{"compound": "CsSb4O6I", "space_group": "P6/mmm", "method": "HSE06+D3", "atomic volume [Å3/atom]": 22.7}
{"compound": "CaO6", "space_group": "Pmm2", "method": "r2SCAN", "atomic volume [Å3/atom]": 12.6}